Computed values

According to r²SCAN+U, BiMnCr<sub>2</sub>O<sub>8</sub> (No. 65) has an elastic constant (C11) of 459 GPa, an elastic constant (C12) of 15.5 GPa, an elastic constant (C13) of 134 GPa, an elastic constant (C22) of 425 GPa, an elastic constant (C23) of 149 GPa and an elastic constant (C33) of 426 GPa. At the r2SCAN meta-GGA level, CaY<sub>2</sub>Rh<sub>3</sub> (No. 123) shows an elastic constant (C11) of 152 GPa, an elastic constant (C12) of 74.3 GPa, an elastic constant (C13) of 67.7 GPa, an elastic constant (C33) of 143 GPa, an elastic constant (C44) of 35.6 GPa and an elastic constant (C66) of 38.5 GPa. According to r2SCAN meta-GGA, Pd<sub>3</sub>Bi (No. 51) has an elastic constant (C11) of 189 GPa, an elastic constant (C12) of 109 GPa, an elastic constant (C13) of 113 GPa, an elastic constant (C22) of 193 GPa, an elastic constant (C23) of 117 GPa and an elastic constant (C33) of 181 GPa. According to r2SCAN meta-GGA, AgAsS<sub>2</sub>O<sub>8</sub> (No. 148) has an elastic constant (C11) of 91.6 GPa, an elastic constant (C12) of 45.9 GPa, an elastic constant (C13) of 31.9 GPa, an elastic constant (C33) of 43.2 GPa, an elastic constant (C44) of 27.4 GPa and an elastic constant (C14) of 3.6 GPa.